Calculated properties

According to PBE+D3(BJ), a 2D form of InGaSe₂ (+3% in-plane biaxial strain) has an electron affinity of 4.3 eV.

At the HSE06@PBE level, a 2D form of CdSnCl₄ shows an electron affinity of 3.5 eV.